Task: estimate the r2SCAN+rVV10 result for GeSiTe3 in P-31m.
Answer: cell volume (Z = 2) 290.0 Å³

Q: What does LDA give for Zn2Ag2SrBa in P-3m1?
A: The cell volume is 150.0 Å³, the number of formula units Z is 1 and the volume per atom is 25.00 Å³.

Task: estimate the HSE06 result for Mn2WReTa4 in Pmm2.
Answer: cell volume (8 atoms) 123.1 Å³

Task: estimate the PET-OMat-S+D3(BJ) (machine-learned potential) result for zinc-blende InAs in F-43m.
Answer: cell volume 228.9 Å³ and number of atoms in the cell 8

Task: estimate the AM05 result for MgInF5 in Immm.
Answer: cell volume 197.7 Å³ and number of atoms in the cell 14

Task: estimate the r²SCAN result for Ir2CoFe in P4/mmm.
Answer: cell volume (Z = 1) 52.16 Å³

Task: estimate the EAM (force field) result for CuAlTi2 in P4/mmm.
Answer: cell volume (Z = 1) 64.08 Å³

Task: estimate the r²SCAN result for LiCuS in P63/mmc.
Answer: cell volume 88.66 Å³ and number of atoms in the cell 6

Task: estimate the r²SCAN result for HfAl2MgO6 in R3.
Answer: cell volume (hexagonal axes) 291.1 Å³ and number of formula units Z 3

Q: What does PBE give for Cd2SbBr in P3m1?
A: The cell volume is 148.9 Å³ and the number of atoms in the cell is 4.

Task: estimate the r²SCAN result for La4FeGa in P-1.
Answer: cell volume 355.7 Å³ and number of atoms in the cell 12

Q: What does r2SCAN+SOC give for AuCaP in Amm2?
A: The cell volume (6 atoms) is 125.3 Å³.

Task: estimate the PBE0 result for rocksalt strontium oxide.
Answer: cell volume (8 atoms) 136.8 Å³

Task: estimate the AM05 result for Cd4As2Br3 in Pa-3.
Answer: cell volume 2064 Å³ and number of formula units Z 8

Q: What does r²SCAN give for AgZn6Ga in Amm2?
A: The cell volume (Z = 2) is 239.5 Å³.

Q: What does MACE-MPA-0 (machine-learned potential) give for GaAl2Mg in I-4m2?
A: The cell volume (8 atoms) is 142.9 Å³ and the volume per atom is 17.86 Å³.